DFT results

Cu₂Al₂Se₃S (C2), Fe incorporated on the Al sublattice | the study of a defect in HSE06 (with r2SCAN's lattice and size correction) | HSE06 acceptor ionisation energy of the defect, measured from the top of the valence band: 0.63 eV | deepest defect transition level measured from the nearer of the VBM and CBM (HSE06): 0.63 eV
Ba4Sn3O10 (Cmce), F on O's site | the study of a defect in HSE06 (with r2SCAN's lattice and size correction) | HSE06 acceptor ionisation energy of the defect, measured from the top of the valence band: 3.45 eV | deepest defect transition level measured from the nearer of the VBM and CBM (HSE06): 1.28 eV | HSE06 dopant donor ionization energy EC − ED: 1.28 eV
LiSi₂N₃ (Cmc2₁), O incorporated on the N sublattice | the study of a defect in HSE06 (on r2SCAN's structures) | HSE06 acceptor ionisation energy of the defect, measured from the top of the valence band: 4.80 eV | deepest defect transition level measured from the nearer of the VBM and CBM (HSE06): 1.71 eV | HSE06 dopant donor ionization energy EC − ED: 1.71 eV
As₂Te₂S (R3̄m), Cr incorporated on the As sublattice | the study of a defect in HSE06 (with r2SCAN+rVV10's lattice and size correction) | HSE06 acceptor ionisation energy of the defect, measured from the top of the valence band: 0.97 eV | deepest defect transition level measured from the nearer of the VBM and CBM (HSE06): 0.03 eV